Computed values

Within r2SCAN, HoCr2Al20 (Fd-3m) is found to have a B0 of 92 GPa. Within r2SCAN, Pt5AuSi (P4/mmm) is found to have a B0 of 228 GPa. Within r2SCAN, Y5Zn2Sb (I4/mcm) is found to have a B0 of 61 GPa. Within r2SCAN, HfAu6Zn6 (P6/mmm) is found to have a B0 of 119 GPa. Within r2SCAN, YbClF (P4/nmm) is found to have a B0 of 63 GPa. K2Cu4Si3Te9 (Im-3) was studied in r2SCAN+rVV10, where its B0 equals 22 GPa. Within r2SCAN, Y5Rh2Ag (I4/mcm) is found to have a B0 of 65 GPa. Fe6PdPt (Cmmm) was studied in r2SCAN, where its B0 equals 184 GPa. Within r2SCAN+rVV10, RePCl9 (P-1) is found to have a B0 of 15 GPa. Within r2SCAN, HoBe13 (Fm-3c) is found to have a B0 of 115 GPa. K3Na2SnAs3 (Cmce) was studied in r2SCAN+rVV10, where its B0 equals 23 GPa. Nb3Cu (P4/nmm) was studied in r2SCAN, where its B0 equals 173 GPa. Within MACE-MPA-0 (machine-learned potential), NaTmSe2 (R-3m) is found to have a B0 of 38 GPa. SrW4O12 (Im-3m) was studied in r2SCAN, where its B0 equals 247 GPa. Cs3PoF (Pm-3m) was studied in PET-MAD-S 1.6 (machine-learned potential), where its B0 equals 16 GPa. Within r2SCAN, NaBa3SbO6 (R-3c) is found to have a B0 of 90 GPa. Within r2SCAN+rVV10, C7H4S3 (C2/c) is found to have a B0 of 13 GPa. Y4Pt5Zn (C2/m) was studied in r2SCAN, where its B0 equals 121 GPa. HInS2 (R3m) was studied in MACE-MPA-0 (machine-learned potential), where its B0 equals 32 GPa. Cu5GaAl4 (P4/mmm) was studied in PBEsol, where its B0 equals 124 GPa. Within r2SCAN, Ti4AuSiN2 (P-6m2) is found to have a B0 of 192 GPa. Mg7NiO8 (Fm-3m) was studied in r2SCAN, where its B0 equals 173 GPa. SrVO2 (C2/m) was studied in PBEsol, where its B0 equals 142 GPa. Ni2Zn2Ga (C2/m) was studied in r2SCAN, where its B0 equals 150 GPa. B2 TlCl was studied in r2SCAN+rVV10, where its B0 equals 32 GPa. In experiments on it, the bulk modulus is 23.5 GPa. RhPd8 (I4/mmm) was studied in r2SCAN, where its B0 equals 190 GPa. Sc3IrSi3 (Pnma) was studied in r2SCAN, where its B0 equals 135 GPa. Within r2SCAN+rVV10, C14H28N2O8 (P-1) is found to have a B0 of 22 GPa. TaPtZn (P-62m) was studied in r2SCAN, where its B0 equals 218 GPa. HfNI (R-3m) was studied in r2SCAN+rVV10, where its B0 equals 54 GPa. ZnCdHg2SeS2Te (Pm) was studied in N12, where its B0 equals 50 GPa. Bi2Ta3S6 (P63/mcm) was studied in r2SCAN, where its B0 equals 76 GPa.